Computed values

r2SCAN+rVV10 run on KGaGeS4 [P21] finished: volume = 26 Å³/atom